DFT results

r²SCAN+rVV10 gives C$_{24}$H$_{22}$Cu$_2$I$_2$N$_4$ [P-1] a unit-cell volume of 555.7 Å³, a number of atoms in the cell of 54 and a volume per atom of 10.29 Å³.
DFT (r2SCAN) predicts that ZnO [Pmmn] has a volume of the conventional unit cell (Z = 18) of 400.7 Å³ and a volume per atom of 11.13 Å³.
MACE-MPA-0 (machine-learned potential) gives Zr$_2$Nb$_2$MoC$_5$ [R-3m] a cell volume V (hexagonal axes) of 358.3 Å³, a number of atoms in the cell of 30 and a volume per atom of 11.94 Å³.
hybrid DFT (HSE06) predicts that Ag$_3$Ir$_5$S$_9$ [R-3] has a unit cell volume (hexagonal axes) of 1928 Å³ and a number of formula units Z of 6.
r²SCAN+rVV10 predicts that t-Te has a cell volume of 102.9 Å³, a number of atoms in the cell of 3 and a volume per atom of 34.31 Å³.
optB88-vdW predicts that Ir$_3$Au [Cmmm] has a volume of the conventional unit cell of 123.6 Å³ and a number of formula units Z of 2.
DFT-PBEsol gives InScN$_2$ [R3m] a volume of the unit cell (hexagonal axes) of 177.0 Å³ and a number of formula units Z of 3.
PET-OMat-S (machine-learned potential) predicts that ScIn$_2$AlN$_4$ [Amm2] has a unit cell volume of 228.2 Å³ and a number of atoms in the cell of 16.
DFT-PBE predicts that Cs3Bi [Fm-3m] has a unit cell volume (16 atoms) of 858.7 Å³.
DFT (LDA) gives NbV2W3 [Cmmm] a volume of the unit cell of 177.3 Å³ and a number of formula units Z of 2.
hybrid DFT (HSE06) predicts that ScBi$_5$Ga$_2$O$_2$ [I4/mmm] has a unit-cell volume of 477.9 Å³, a number of atoms in the cell of 20 and a volume per atom of 23.89 Å³.
DFT (r2SCAN) gives La$_4$Ni$_3$Ir [Pm] a conventional cell volume (8 atoms) of 185.4 Å³.
DFT (r2SCAN) predicts that Y2Ge3 [P4/mbm] has a unit cell volume (10 atoms) of 218.8 Å³ and a volume per atom of 21.88 Å³.
DFT (r2SCAN) gives La5Y2Sc [Pbam] a unit cell volume (16 atoms) of 566.1 Å³.
DFT-PBE gives FeCoNi$_2$ [Fm-3m] a unit cell volume of 180.9 Å³, a number of atoms in the cell of 16 and a volume per atom of 11.31 Å³.
optB88-vdW predicts that Mn$_2$CoIn [F-43m] (remark: not the ground state) has a cell volume of 234.0 Å³, a number of formula units Z of 4 and a volume per atom of 14.62 Å³.
DFT-PBEsol gives CsTaBr$_3$ [P6$_3$/mmc] a volume of the unit cell of 303.5 Å³ and a number of formula units Z of 2.
r²SCAN+rVV10 gives Ge$_{12}$Si$_{11}$ [Pm-3n] a unit cell volume (Z = 2) of 1110 Å³.
r²SCAN+rVV10 predicts that HgAs2 [P-3m1] has a conventional cell volume of 80.64 Å³ and a number of atoms in the cell of 3.
PET-OMat-S (machine-learned potential) gives HfFe3 [R-3m] a volume of the conventional unit cell (hexagonal axes) of 491.6 Å³ and a number of atoms in the cell of 36.
DFT-PBEsol gives SrLaZn$_2$Si$_2$ [C2/c] a unit cell volume (48 atoms) of 1072 Å³.
optB88-vdW predicts that kesterite-type Cu2ZnGeS4 has a volume of the conventional unit cell (16 atoms) of 309.7 Å³.
DFT-PBEsol gives Mg2Cd2ZnHgO6 [Cm] a unit cell volume of 336.1 Å³, a number of formula units Z of 2 and a volume per atom of 14.00 Å³.
r²SCAN+rVV10 predicts that PSnF7 [P-1] has a unit cell volume of 218.9 Å³ and a number of atoms in the cell of 18.
DFT-PBE gives ZnTe [R3m] a conventional cell volume (hexagonal axes) of 477.5 Å³ and a number of atoms in the cell of 18.
PET-MAD-S 1.6 (machine-learned potential) predicts that Ca$_4$RhGa$_3$ [Pmm2] has a unit cell volume (8 atoms) of 204.1 Å³.
DFT (r2SCAN) predicts that SrBi$_2$Al$_2$O$_7$ [I4/mmm] has a volume of the unit cell (Z = 2) of 302.9 Å³.
DFT (r2SCAN) predicts that TaNbMo$_2$C$_2$ [P3m1] has a cell volume of 79.11 Å³, a number of atoms in the cell of 6 and a volume per atom of 13.19 Å³.
DFT (r2SCAN) predicts that B$_4$Al$_2$N$_5$P [P3m1] has a unit cell volume (Z = 1) of 103.1 Å³ and a volume per atom of 8.595 Å³.
MACE-MPA-0 (machine-learned potential) gives Ag$_4$In$_2$SnSb [Pm] (remark: doubtful: it relaxed to a cell whose proportions differ from the given one's by over 8%) a unit-cell volume of 180.3 Å³ and a number of formula units Z of 1.
r²SCAN+rVV10 gives RbAgPuS$_3$ [P2$_1$/m] a unit-cell volume (Z = 2) of 319.4 Å³.
TM gives TiRu$_3$ [I4/mmm] a unit-cell volume of 112.3 Å³ and a number of formula units Z of 2.